Formula & Symmetry & Functional & Result \\
\hline
Rb$_{10}$Au$_{4}$Se & R$\bar{3}$m & r²SCAN & mean atoms-in-molecules (AIM) charge on Rb 0.68 e; mean atoms-in-molecules (AIM) charge on Au -1.28 e; mean atoms-in-molecules (AIM) charge on Se -1.56 e \\
Cs$_{2}$GaVBr$_{6}$ & Fm$\bar{3}$m & r2SCAN+U+rVV10 shifted to the HSE06 gap & RI (long-wavelength limit) 2.12; high-frequency dielectric constant ε$_{∞}$ 4.51; index of refraction n for 589 nm light 2.34; direct optical absorption onset E$_{onset}$ at 1 μm⁻¹ 2.76 eV; calculated absorption edge offset above E$_{g}$ 1.05 eV; direct optical absorption onset E$_{onset}$ at 10 μm⁻¹ 2.88 eV \\